Simulation summary

Crystal  Space group  Method  Result
BeV2O6  #15  r2SCAN+rVV10  ρ_calc 2.91 g/cm^3; ΔE vs. competing phases 18 meV/atom; cohesion energy 6.03 eV/atom
Co6Zn  #148  r2SCAN  ρ_calc 8.93 g/cm^3; cohesion energy 4.23 eV/atom; electronic density of states at the Fermi level N(EF) 0.79 per eV per atom